DFT results

At the r2SCAN level, CuGaSe4Zn2 (R3m, #160) shows an absolute value of the nuclear quadrupole coupling constant of gallium of 5.11 MHz and a highest Ga NQR frequency of 2.56 MHz. According to r2SCAN, KO5SbZr (C2/c, #15) has a static dielectric constant κ of 16.2.